DFT results

formula	space group	method	unit-cell volume [Å³]	number of formula units Z
tetragonal NbSiC2	P-4m2	DFT-PBEsol	48.86	1